DFT results

* monoclinic ordered SrNiRuSi<sub>1.5</sub>Ge<sub>0.5</sub> (C2), -1.5% isotropic strain within the (001) plane: HSE12s+SOC volume 17.0 Å³/atom
* rhombohedral Ga<sub>2</sub>O<sub>7</sub>Sb<sub>2</sub>Sr (R32), hole-type charge carriers: HSE06+SOC Seebeck coefficient at 600 K (doping 1e+18 per cm³) 695 μV/K, Seebeck coefficient at 600 K (doping 1e+19 per cm³) 498 μV/K, Seebeck coefficient at 600 K (doping 1e+20 per cm³) 306 μV/K, Seebeck coefficient at 600 K (doping 1e+21 per cm³) 154 μV/K
* Sr5Ca3Mn3Ti5O24 (P1): r²SCAN+U electrons per atom (filled shells, Mn 3d) 4.8, band centre from the valence band top (filled shells, Mn 3d) -4.12 eV, electrons per atom (filled shells, Ti 3d) 1.9, band centre from the valence band top (filled shells, Ti 3d) -3.24 eV, electrons per atom (filled shells, O 2p) 5.1, band centre from the valence band top (filled shells, O 2p) -2.23 eV
* orthorhombic OPb (Aem2): r²SCAN+rVV10 density 9.91 g/cm³; vs expt.: OPb (phase not stated): density 9.53 g/cm³ (specific gravity; yellow lead oxide, sold as litharge)
* trigonal CPSb<sub>2</sub>Ti<sub>4</sub> (P-3m1): DFT-HSE06 density of states within about 0.2 eV of the Fermi level 0.482 states/eV per atom
* rhombohedral Al<sub>4</sub>Ge<sub>2</sub>NiY (R-3m), (10-11) surface plane, outermost layer Y, subsurface Al: DFT-r2SCAN work function 3.36 eV
* tetragonal Fe<sub>4</sub>Ge<sub>3</sub>Hf<sub>2</sub>Nb<sub>2</sub>Si<sub>4</sub> (I4/mmm): DFT-r2SCAN shear modulus 104 GPa, Young's modulus 259 GPa
* tetragonal Cr<sub>5</sub>Rh (P4/mmm): r²SCAN+SOC orbital moments (spins along c, Rh) -0.041 μB
* tetragonal O<sub>7</sub>V<sub>3</sub> (I4/mmm): r²SCAN+DMFT at 600 K (remark: with mostly assumed scattering) paramagnet's electronic thermal conductivity at 600 K by DMFT 2.7 W/(m K), paramagnet's power factor at 600 K by DMFT 1.2 μW/(cm K²)
* ZrW4Mo5 (P4/mmm): DFT-PBEsol (remark: without LO-TO splitting) highest zone-center phonon frequency 265 cm-1
* orthorhombic Cd<sub>3</sub>MoN<sub>4</sub> (Pmn2<sub>1</sub>): r²SCAN+rVV10 volume 15.1 Å³/atom
* SrNbO2N (Ima2): DFT-r2SCAN (remark: has imaginary modes; without LO-TO splitting) highest zone-center phonon frequency 942 cm-1